Calculated properties

r2SCAN meta-GGA predicts that CoNiPdPt (space group I-4m2) has an elastic constant (C11) of 295 GPa, an elastic constant (C12) of 136 GPa, an elastic constant (C13) of 181 GPa, an elastic constant (C33) of 266 GPa, an elastic constant (C44) of 125 GPa and an elastic constant (C66) of 84.9 GPa.
r2SCAN meta-GGA gives TaNb5Mo6 intermetallic (space group Immm) an elastic constant (C11) of 326 GPa, an elastic constant (C12) of 148 GPa, an elastic constant (C13) of 212 GPa, an elastic constant (C22) of 395 GPa, an elastic constant (C23) of 147 GPa and an elastic constant (C33) of 326 GPa.
r2SCAN meta-GGA predicts that Sn4O9P2 (space group P2_1/c) has an elastic constant (C46) of 1.0 GPa.
r2SCAN meta-GGA predicts that TeOF2 (space group P2_1) has an elastic constant (C11) of 39.5 GPa, an elastic constant (C12) of 15.6 GPa, an elastic constant (C13) of 12.3 GPa, an elastic constant (C22) of 26.7 GPa, an elastic constant (C23) of 14.8 GPa and an elastic constant (C33) of 41.5 GPa.
r2SCAN meta-GGA gives V6MnFe intermetallic (space group P4/mmm) an elastic constant (C11) of 219 GPa, an elastic constant (C12) of 118 GPa, an elastic constant (C13) of 54.6 GPa, an elastic constant (C33) of 281 GPa, an elastic constant (C44) of 50.2 GPa and an elastic constant (C66) of 113 GPa.
r2SCAN+U gives strontium manganese oxide (SrMn6O12) (space group C2/m) an elastic constant (C44) of 54.6 GPa, an elastic constant (C55) of 41.3 GPa, an elastic constant (C66) of 63.7 GPa, an elastic constant (C15) of 41.5 GPa, an elastic constant (C25) of 12.9 GPa and an elastic constant (C35) of 13.9 GPa.
r2SCAN meta-GGA gives SrNiIr intermetallic (space group Imma) an elastic constant (C11) of 206 GPa, an elastic constant (C12) of 93.3 GPa, an elastic constant (C13) of 108 GPa, an elastic constant (C22) of 165 GPa, an elastic constant (C23) of 79.1 GPa and an elastic constant (C33) of 165 GPa.
r2SCAN meta-GGA predicts that hexagonal HfB2 has an elastic constant (C11) of 620 GPa, an elastic constant (C12) of 64.7 GPa, an elastic constant (C13) of 124 GPa, an elastic constant (C33) of 457 GPa and an elastic constant (C44) of 269 GPa.
r2SCAN+U predicts that RbVF4·2H2O (space group C2/c) has an elastic constant (C44) of 7.9 GPa, an elastic constant (C55) of 13.7 GPa, an elastic constant (C66) of 12.2 GPa, an elastic constant (C15) of 9.0 GPa, an elastic constant (C25) of 1.0 GPa and an elastic constant (C35) of 3.9 GPa.
r2SCAN meta-GGA gives Ti3Nb3Au2 intermetallic (space group R32) an elastic constant (C11) of 285 GPa, an elastic constant (C12) of 113 GPa, an elastic constant (C13) of 128 GPa, an elastic constant (C33) of 263 GPa, an elastic constant (C44) of 97.3 GPa and an elastic constant (C14) of 20.4 GPa.
r2SCAN+rVV10 predicts that GeIrSe4 (space group C2/m) has an elastic constant (C11) of 50.0 GPa, an elastic constant (C12) of 24.5 GPa, an elastic constant (C13) of 23.3 GPa, an elastic constant (C22) of 109 GPa, an elastic constant (C23) of 56.3 GPa and an elastic constant (C33) of 145 GPa.
r2SCAN meta-GGA gives strontium scandium silicide (SrScSi) (space group P4/nmm) an elastic constant (C11) of 96.4 GPa, an elastic constant (C12) of 20.2 GPa, an elastic constant (C13) of 27.2 GPa, an elastic constant (C33) of 70.0 GPa, an elastic constant (C44) of 31.2 GPa and an elastic constant (C66) of 42.9 GPa.